Calculated properties

According to DFT-r2SCAN, V4W5Mo2 (C2/m, no. 12) has a magnetic moment per formula unit of 0.00 μB. According to r2SCANh, Mg8Be8PbSn15P32 (I-4) has a magnetic moment per formula unit of 0.00 μB.